DFT results

When ZnAu2 in No. 139 is calculated with r²SCAN, the NN Au–Zn separation is 2.70 Å. We ran r2SCAN+rVV10 on Ga2InTlI8 in No. 119 and found that its NN Ga–I separation is 2.56 Å, its NN In–I separation is 3.46 Å and its NN Tl–I separation is 3.48 Å. We ran GGA-PBEsol on full-Heusler AlFe2Nb in No. 225 (-1% biaxial strain in the (110) plane) (remark: doubtful: the gap is so narrow that the bands may be crossed or inverted) and found that its theoretical lowest direct bandgap is 0.047 eV. We ran r2SCAN shifted to the HSE06 gap + SOC on AuPtAgF6 in No. 163 and found that its theoretical absorption onset relative to the band gap is 0.40 eV, its photon energy at which the direct absorption coefficient reaches 10 μm⁻¹ is 2.92 eV, its optical absorption coefficient for vertical transitions at a wavelength of 589 nm is 0.00 per μm and its limiting efficiency of a 0.5-micrometre-thick solar cell based on the direct absorption spectrum is 6.7 %. When BeMg4Se5 in No. 82 (temperature: 300) is calculated with Boltzmann equation in r2SCAN+rVV10, the isotropically averaged lattice contribution to the thermal conductivity at room temperature (vdW-corrected r2SCAN) is 16.1 W m-1 K-1, the lattice thermal conductivity along the least conductive direction at room temperature (BTE, r2SCAN) is 15.07 W m-1 K-1, the max-to-min anisotropy ratio of the phonon thermal conductivity at room temperature from r²SCAN BTE calculations is 1.10, the mean ratio of phonon line width to phonon frequency at room temperature (DFT-BTE, r2SCAN) is 0.70 % and the proportion of κ_L due to wave-like phonon tunnelling at room temperature (Boltzmann equation, r2SCAN) is 0.73 %. We ran r2SCAN+rVV10 on BiPS4 in No. 14 and found that its E_exfol is 14.0 meV Å⁻², its E_exf is 50 meV atom⁻¹, its single-layer ionisation potential is 6.78 eV and its electron affinity E_EA of the free-standing monolayer is 4.38 eV. We ran r²SCAN on Sc2Ti2N3 in C2/m and found that its G-modulus is 138 GPa, its Young's modulus is 333 GPa, its negative ratio of transverse to axial strain is 0.21, its theoretical density is 4.50 g/cc, its bulk modulus B is 189 GPa and its universal anisotropy factor A_U is 0.18. We ran r²SCAN on Sn2ZnF6 in No. 14 and found that its G-modulus is 7.1 GPa, its Young's modulus is 17.6 GPa, its negative ratio of transverse to axial strain is 0.23, its theoretical density is 4.21 g/cc, its bulk modulus B is 9.7 GPa and its universal anisotropy factor A_U is 2.1.